DFT results

According to r2SCAN+D3(BJ), Sc2InS (R-3m) has a unit cell volume (hexagonal axes, 12 atoms) of 245.9 Å³.
According to r2SCAN+rVV10, NaAuF4 (sodium tetrafluoroaurate) (I4/mcm, tetragonal) has a unit cell volume of 319.7 Å³ and a number of formula units Z of 4.
At the LDA level, CaMoO4 (calcium molybdate) (P2/c, monoclinic) shows a unit cell volume (12 atoms) of 144.4 Å³.
At the r²SCAN level, Os2Be2AlSiH (P1) shows a unit cell volume of 72.59 Å³ and a number of formula units Z of 1.